* hexagonal CdS (10-10)/tetragonal La2O2Te (101) heterojunction, coincidence cell 2: r2SCAN+rVV10 with HSE06 band edges valence band offset of CdS with respect to La2O2Te -1.41 eV, conduction band offset of CdS with respect to La2O2Te -1.83 eV